Simulation summary

Crystal  Symmetry  System  Method  Remark  Result
Zr5Ti7O24  Pc  Ti vacancy, site 2a at 0.35 0.08 0.75, in the growth that favours it most  r²SCAN with HSE06 band edges  -  formation energy (charge -3, Fermi level at VBM) 11.82 eV; formation energy (charge -4, Fermi level at VBM) 13.27 eV
lithium aluminum nitride  Ia3̄, #206  aluminum self-interstitial, optimal growth conditions for forming the defect  r²SCAN with HSE06 band edges  further charges may be stable  formation energy (charge +1, Fermi level at VBM) 3.55 eV; formation energy (charge 0, Fermi level at VBM) 7.63 eV
CeSiO4  I41/amd  interstitial O  r²SCAN with HSE06 band edges  -  ε(2+/+) − Ev 0.49 eV; Ec − ε(2+/+) 2.69 eV; ε(+/0) − Ev 1.02 eV; Ec − ε(+/0) 2.16 eV; ε(0/2-) − Ev 2.84 eV
Hf₃PdZn₂  P4mm, #99  -  r2SCAN  -  interband ε2 averaged over 800–2500 nm 30
CaLa3Ir2  Ibam  -  r2SCAN  -  free-carrier plasma frequency 2.45 eV; root-mean-square Fermi velocity 3.34 ×10⁵ m/s; λ × ρ0 29.1 ×10⁻¹⁶ Ω m²; smallest intraband plasma frequency 2.07 eV; largest principal plasma frequency 2.90 eV; ρλ along the most favorable axis 22.5 ×10⁻¹⁶ Ω m²
La3Rh4Sn13  Pm-3n  (100) surface, ending in half a plane of Sn over 2 Sn and LaRh4  r2SCAN  -  WF 4.31 eV
TiRh4Zn2Ge  P4/mmm  -  r2SCAN  -  B0 214 GPa
NaMgAsO₄  I4̄, #82  -  PBEsol  -  lowest q = 0 optical phonon frequency ν_opt (minus sign if imaginary) 143.3 cm-1; ⟨ε∞⟩ 2.482; long-wavelength refractive index n∞ averaged over polarisation directions 1.575; ne − no 0.013
tetragonal CoPt (100) grown on monoclinic Ga₂Se₃ (010)  -  -  r²SCAN+rVV10  -  minimum interfacial distance 2.41 Å; interfacial dipole shift -0.193 eV
Sc₂CF₂  R3̄m, #166  +0.75% isotropic strain within the (0001) plane  r²SCAN+D3(BJ)  -  calculated energy gap 1.28 eV
Sr5V3O12F  P63/m  -  r2SCAN  -  in-plane (ab) hole effective mass 35 m_e; mh* (∥ c) 32 m_e
Lu₇Te  Cmcm, #63  -  r2SCAN  -  unscreened free-carrier plasma energy ħω_p 2.03 eV; smallest principal Drude plasma energy ħω_p 1.23 eV; lowest plasmon frequency 14.06 eV; total solar absorptance of an opaque surface 48 %; visible light transmission (VLT) through a 10 nm film 28 %; hyperbolic window width 0.00 eV
Ti₅Ir₄Ga  P4/mmm, #123  -  r2SCAN  -  Ti 3d partial density of states at the Fermi level per eV per Ti atom 1.26; Ir 5d partial density of states at the Fermi level per eV per Ir atom 0.61; Ga 4s partial density of states at the Fermi level per eV per Ga atom 0.017; Ga 4p partial density of states at the Fermi level per eV per Ga atom 0.097
amorphous Ge29Sb20Te51  -  -  r²SCAN+rVV10  a learned potential made the glass  cv (harmonic, 500 K) 0.223 J/g·K; cv (harmonic, 600 K) 0.224 J/g·K
BaSrInRh3O8  R3m  -  MS2  doubtful: it includes the strain energy of another functional's geometry  mixing enthalpy with respect to R3m Sr₂InRh₃O₈ and R3m Ba₂InRh₃O₈ 9.084 meV/atom
KFeBP2O8(OH)  P21/c  -  r²SCAN+U  -  B0 41 GPa